Computed values

At the PBEsol+U level, orthorhombic CsYMnS3 (#63) shows a maximum zone-center phonon frequency without the nonanalytic correction of 331 cm-1, a wavenumber of the most intense infrared absorption band of 188 cm-1, a ratio of strongest-line to total infrared intensity (I_max/I_tot) of 34 %, a maximum IR mode intensity of 666 km/mol per formula unit and a volume-normalised total infrared band strength of 12.09 km/mol per Å³.
According to r2SCAN+D4, orthorhombic P4S3 (#62) has a maximum zone-center phonon frequency without the nonanalytic correction of 490 cm-1, a ratio of strongest-line to total infrared intensity (I_max/I_tot) of 18 %, a maximum IR mode intensity of 43 km/mol per formula unit and a volume-normalised total infrared band strength of 1.35 km/mol per Å³.
According to DFT-r2SCAN, alpha-B2O3 (#152) has a maximum zone-center phonon frequency without the nonanalytic correction of 1481 cm-1, a scattering efficiency S of the strongest band at Raman shifts above 50 cm⁻¹ of 18.1 10⁻⁹ per cm and steradian, an area fraction of the strongest peak in the Raman spectrum of 19 % and a differential Raman cross-section per unit volume summed over all non-LO lines above 50 cm⁻¹ of 95.9 10⁻⁹ per cm and steradian.
At the DFT-r2SCAN level, cubic AgAlCr4Se8 (#216) shows a maximum zone-center phonon frequency without the nonanalytic correction of 321 cm-1, a ratio of strongest-line to total infrared intensity (I_max/I_tot) of 45 %, a maximum IR mode intensity of 1219 km/mol per formula unit, a volume-normalised total infrared band strength of 9.09 km/mol per Å³ and a wavenumber of the most intense infrared absorption band of 321 cm-1.